Within r2SCAN+rVV10, Rb3Ba2PaS6 (space group C2/m) is found to have an electron effective mass mn* (density of states) of 19 mₑ, a NC (300 K) of 2.1e+21 cm⁻³, an energy separation between the two lowest conduction bands of 0.16 eV, a hole eff. mass of 2.6 mₑ, a density of states effective mass of holes of 7.1 mₑ and an effective density of states in the valence band at 300 K of 4.8e+20 cm⁻³. Within r2SCAN+U+rVV10, Cs2KMoCl6 (space group Fm-3m) is found to have a zz component of the Cs electric-field-gradient tensor in its principal axis system of 0.00 ×10²¹ V/m², a zz component of the K electric-field-gradient tensor in its principal axis system of 0.00 ×10²¹ V/m², a zz component of the Mo electric-field-gradient tensor in its principal axis system of 0.00 ×10²¹ V/m², a zz component of the Cl electric-field-gradient tensor in its principal axis system of 9.80 ×10²¹ V/m², a chlorine electric field gradient (EFG) asymmetry parameter of 0.00 and a Cl quadrupolar coupling magnitude of 19.4 MHz. ordered Ga0.2Al0.8Sb (space group Imm2) was studied in r2SCAN+rVV10 and r2SCAN (remark: signs depend on the cell's orientation), where its piezoelectric modulus d15 equals -2.7 pC/N, its piezoelectric modulus d24 equals 2.6 pC/N, its piezoelectric modulus d31 equals -1.3 pC/N, its piezoelectric modulus d32 equals 1.3 pC/N and its piezoelectric modulus d33 equals 0.0 pC/N. Sr2Ru2CP2 (space group C2/m) was studied in DFT-r2SCAN, where its Ru quadrupolar coupling magnitude equals 20.8 MHz, its highest pure quadrupole resonance frequency of ruthenium equals 5.63 MHz, its zz component of the C electric-field-gradient tensor in its principal axis system equals -3.31 ×10²¹ V/m², its carbon electric field gradient (EFG) asymmetry parameter equals 0.30, its zz component of the P electric-field-gradient tensor in its principal axis system equals -2.44 ×10²¹ V/m² and its phosphorus electric field gradient (EFG) asymmetry parameter equals 0.95. LaCoNiGe2 (space group I-4m2) was studied in DFT-r2SCAN, where its intraband plasma frequency equals 4.44 eV, its √⟨v_F²⟩ equals 5.46 ×10⁵ m/s, its product of resistivity and mean free path equals 14.5 ×10⁻¹⁶ Ω m², its lowest plasma frequency ωp equals 4.06 eV, its plasma frequency along the direction where it is highest equals 5.12 eV and its resistivity–mean free path product along the best axis equals 11.2 ×10⁻¹⁶ Ω m². Ag2HgRhF8 (space group P2/m) was studied in DFT-r2SCAN, where its Ag-site μ_spin magnitude (incl. SOC) equals 0.16 μB, its Rh-site μ_spin magnitude (incl. SOC) equals 0.31 μB and its total spin magnetization with SOC equals 0.97 μB per formula unit. Within DFT-r2SCAN, LaFeP2 (space group P4/nmm) is found to have a Fe–P nearest-neighbor distance of 2.31 angstrom, a minimum P–P interatomic distance of 2.69 angstrom and a La–P nearest-neighbor distance of 3.03 angstrom. Within DFT-r2SCAN, calcium peroxide (space group I4/mmm) is found to have a cell volume per atom of 12.0 Å³ per atom. Holes in LiSbS2 (space group C2/c) was studied in HSE06+SOC, where its S at carrier concentration 1e+18 cm⁻³ and T = 600 K equals 436 uV/K, its S at carrier concentration 1e+19 cm⁻³ and T = 600 K equals 244 uV/K and its S at carrier concentration 1e+20 cm⁻³ and T = 600 K equals 94 uV/K. Within DFT-r2SCAN, cobalt digermanide (space group Cmce) ((100) in-plane biaxial strain of +4.5%) is found to have a maximum distance from Co to its first-shell neighbors of 2.530 angstrom and a (100) out-of-plane strain of -3.182 %. Within r2SCAN+rVV10, Ni5IrTe12 (space group C2/m) is found to have an E_f of -0.25 eV/atom. Within DFT-r2SCAN, a neutral vacant B site (Va(B)) (site 2 of 2) in Ca4LuB3O10 (space group Cm) (36-site supercell) is found to have a total magnetization of the cell of 1 μB and a maximum spin magnetic moment on a single atom of 0.456 μB. ordered Hf0.75Ti0.25N (space group Pm-3m) was studied in DFT-r2SCAN, where its unscreened Drude ħω_p equals 7.48 eV, its minimum Drude plasma frequency over polarization directions equals 7.14 eV, its lowest plasmon excitation energy equals 3.14 eV, its optical transparency window width ΔE above the plasmon equals 0.00 eV, its localized surface plasmon resonance quality factor −ε1/ε2 at 633 nm equals 5.0 and its total solar absorptance of an opaque surface equals 14 %. ScPuO5 (space group C2/c) was studied in DFT-r2SCAN, where its net spin moment equals 0.00 μ_B/atom. Within DFT-r2SCAN, Pt6ZnSb (space group P4/mmm) (remark: metallic, and in good metals electrons carry most of the heat) is found to have a ratio of bulk modulus to shear modulus of 3.38, a longitudinal acoustic velocity of 4.16 km/s, a transverse acoustic velocity of 1.92 km/s, a vm of 2.16 km/s, a TD of 257 K and a minimum lattice thermal conductivity κ_min of 0.71 W m⁻¹ K⁻¹. Within r2SCAN with HSE06 band edges, Si on Mg's site in Mg2Si2As3P (space group C2) (in the growth that favours it most) is found to have a formation energy at the VBM for charge state +2 of -0.41 eV, a formation energy at the VBM for charge state 0 of 2.08 eV, a formation energy at the VBM for charge state -1 of 4.21 eV and a formation energy at the VBM for charge state -2 of 6.51 eV. A (10-10) slab of β-polonium (slab thickness = 6.9 Å) was studied in DFT-r2SCAN, where its work function Φ equals 4.70 eV. Within DFT-r2SCAN, Lu6WO12 (space group R-3) is found to have a bulk elastic modulus of 165 GPa. Within DFT-r2SCAN, ScZr5Ga3 (space group P63/mcm) is found to have a logarithmic volume derivative of the magnetic moment of 1.06 and a bulk modulus of 106 GPa. Within r2SCAN+rVV10, ordered SrNi2Si0.5Ge1.5 (space group Amm2) is found to have a theoretical energy band gap of 0.00 eV. Se vacancy in CdZn3Se4 (space group P-43m) (in the growth that favours it most) was studied in r2SCAN with HSE06 band edges, where its defect formation enthalpy with the Fermi energy at midgap equals 1.58 eV. Within PBEsol+DMFT, MnZnCu2Te4 (space group P-42m) (remark: not the ground state) is found to have a largest long-lived d-shell local moment in the paramagnetic state of 3.781 μB and a largest equal-time local magnetic moment of any d shell of 3.906 μB. ZrS (space group P4/nmm) (+1.6% biaxial strain in the (110) plane) was studied in rSCAN (remark: doubtful), where its mean carrier speed at the Fermi energy equals 4.675 10⁵ m/s. Na2Mn2Se3 (space group C2/c) was studied in r2SCAN shifted to the HSE06 gap, where its direct-transition absorption onset at α = 1 × 10⁴ cm⁻¹ equals 3.09 eV, its theoretical offset of the absorption onset above the band gap equals 0.10 eV, its direct-transition absorption onset at α = 10 × 10⁴ cm⁻¹ equals 3.42 eV, its direct contribution to the absorption coefficient at 589 nm equals 0.00 per μm and its ideal solar cell efficiency η (thickness L = 0.5 μm, direct absorption) equals 3.5 %.